ThSe2Cl2 (space group C2/m, #12) was studied in r2SCAN+rVV10, where its bulk-to-shear modulus ratio equals 2.01, its longitudinal speed of sound equals 2.59 km s⁻¹, its transverse sound velocity equals 1.42 km s⁻¹, its mean sound speed equals 1.58 km s⁻¹, its ΘD equals 152 K and its minimum phonon thermal conductivity equals 0.32 W/(m K).